BiNb2O7 in #3 was studied in r²SCAN+rVV10, where its volume per atom equals 14 Å^3/atom.
Within r²SCAN, Y3AuIn2 in #123 (remark: metallic, and in good metals electrons carry most of the heat) is found to have a bulk modulus divided by modulus of rigidity of 2.20, a longitudinal sound velocity of 3.86 km/s, a transverse acoustic velocity of 2.05 km/s, a vm of 2.29 km/s, a θ_Debye of 232 K and a glass limit of κ_lat of 0.51 W m⁻¹ K⁻¹.